Ra3BiO3Br3 (space group Pnma)
functional: HISS
calculated HISS band gap: 5.51 eV
calculated excess of the smallest direct bandgap over the fundamental bandgap at the HISS level: 0.00 eV